Within LDA, Ti9In2GaN3 (P-3m1) is found to have a density of states within about 0.4 eV of the Fermi level of 1.107 states/eV per atom.

Au at an interstitial site in hexagonal lanthanum(III) oxide (P-3m1, No. 164) (in the growth that favours it most) was studied in r2SCAN with HSE06 band edges (remark: further charges may be stable), where its formation energy with Fermi level at valence band top (charge +2) equals 0.38 eV and its formation energy with Fermi level at valence band top (charge 0) equals 5.33 eV.